compound & symmetry & functional & result \\
\hline
hexagonal ZrAgIn & P6₃/mmc, hexagonal & r²SCAN & interband ε_2 at 0.5 eV 12; interband ε_2 at 0.75 eV 23; interband ε_2 at 1 eV 21; interband ε_2 at 1.25 eV 21; interband ε_2 at 1.5 eV 27; interband ε_2 at 2 eV 15 \\
Sc3Pt4 & R-3 & r²SCAN & C11 181 GPa; C12 132 GPa; C13 111 GPa; C33 252 GPa; C44 29.9 GPa; C14 1.8 GPa \\
tetragonal ordered TaPdAl₀.₅In₀.₅ & P-4m2, tetragonal & HSE06 & ΔE_f -0.27 eV per atom \\
tetragonal ErGeS & P4/nmm, tetragonal & HSEsol & net magnetic moment μ 0.99 μB/atom \\